Calculated properties

When LiNpCu2P2 (P-3m1) is calculated with DFT (r2SCAN), the Np 6d projected DOS at the Fermi level (states/eV per Np atom) is 0.18, the Np 5f projected DOS at the Fermi level (states/eV per Np atom) is 0.19, the Cu 3d projected DOS at the Fermi level (states/eV per Cu atom) is 0.023 and the P 3p projected DOS at the Fermi level (states/eV per P atom) is 0.057. When Cr₅O₉ (P1̄) is calculated with r2SCAN+U, the Cr 3d projected DOS at the Fermi level (states/eV per Cr atom) is 0.34 and the O 2p projected DOS at the Fermi level (states/eV per O atom) is 0.19. When Cu₄Au₅Ga (P4/mmm) is calculated with DFT (r2SCAN), the Cu 3d projected DOS at the Fermi level (states/eV per Cu atom) is 0.11, the Au 5d projected DOS at the Fermi level (states/eV per Au atom) is 0.087, the Ga 4s projected DOS at the Fermi level (states/eV per Ga atom) is 0.24 and the Ga 4p projected DOS at the Fermi level (states/eV per Ga atom) is 0.29. When LaYMg₁₄ (Amm2) is calculated with DFT (r2SCAN), the La 5d projected DOS at the Fermi level (states/eV per La atom) is 1.69, the La 4f projected DOS at the Fermi level (states/eV per La atom) is 0.090 and the Y 4d projected DOS at the Fermi level (states/eV per Y atom) is 1.42. When Sr₅Pa₅O₁₈ (P1̄) is calculated with DFT (r2SCAN), the Sr 4d projected DOS at the Fermi level (states/eV per Sr atom) is 0.028, the Pa 6d projected DOS at the Fermi level (states/eV per Pa atom) is 0.010, the Pa 5f projected DOS at the Fermi level (states/eV per Pa atom) is 0.22 and the O 2p projected DOS at the Fermi level (states/eV per O atom) is 0.35. When ThRu₂B₂ (Fddd) is calculated with DFT (r2SCAN), the Th 6d projected DOS at the Fermi level (states/eV per Th atom) is 0.38, the Th 5f projected DOS at the Fermi level (states/eV per Th atom) is 0.13, the Ru 4d projected DOS at the Fermi level (states/eV per Ru atom) is 0.29 and the B 2p projected DOS at the Fermi level (states/eV per B atom) is 0.10. We ran DFT (r2SCAN) on TiPdZn (P4/nmm) and found that its Ti 3d projected DOS at the Fermi level (states/eV per Ti atom) is 0.76, its Pd 4d projected DOS at the Fermi level (states/eV per Pd atom) is 0.18 and its Zn 3d projected DOS at the Fermi level (states/eV per Zn atom) is 0.006. We ran DFT (r2SCAN) on YMg11Cu (C2/m) and found that its Y 4d projected DOS at the Fermi level (states/eV per Y atom) is 1.35 and its Cu 3d projected DOS at the Fermi level (states/eV per Cu atom) is 0.048.